First-principles data

[r2SCAN+U] cubic Sr₄Nb₃VO₁₂ in Im3̄m, O 1s level: core-level binding energy referenced to the Fermi level = 530.69 eV
[r2SCAN] cubic La₆Mg₂₃Sb in Fm3̄m, Mg 2p level, reference: magnesium, in space group 194: core-level binding energy referenced to the Fermi level = 49.01 eV, core-level ΔEb = -0.49 eV, ΔBE (initial-state contribution) = -0.49 eV, relaxation contribution to the binding energy shift = 0.01 eV
[r2SCAN] tetragonal HfCuSiAs in P4/nmm, Si 2p level, reference: silicon, in space group 227: core-level binding energy referenced to the Fermi level = 98.84 eV, core-level ΔEb = 0.05 eV, ΔBE (initial-state contribution) = 0.41 eV, relaxation contribution to the binding energy shift = -0.37 eV
[HSE06] MoB in I41/amd, Mo 3d5/2 core level: core-level binding energy referenced to the Fermi level = 227.23 eV
[r2SCAN] NiCu3 in Pm-3m, Cu 2p core level, reference: copper, in space group 225: core-level binding energy referenced to the Fermi level = 932.50 eV, core-level ΔEb = -0.20 eV, ΔBE (initial-state contribution) = -0.15 eV, relaxation contribution to the binding energy shift = -0.05 eV
[r2SCAN] D019 WCo3 in P63/mmc, Co 2p core level, reference: CoTe2, in space group 164: core-level binding energy referenced to the Fermi level = 778.31 eV, core-level ΔEb = 0.25 eV, ΔBE (initial-state contribution) = 0.60 eV, relaxation contribution to the binding energy shift = -0.35 eV
[r2SCAN] tetragonal TiNbN₂ in P4/mmm, Nb 3d level, reference: niobium, in space group 229: core-level binding energy referenced to the Fermi level = 204.34 eV, core-level ΔEb = 2.04 eV, ΔBE (initial-state contribution) = 2.20 eV, relaxation contribution to the binding energy shift = -0.16 eV
[HSE06] ScPtZn in Cmcm, Pt 4f7/2 core level: core-level binding energy referenced to the Fermi level = 70.72 eV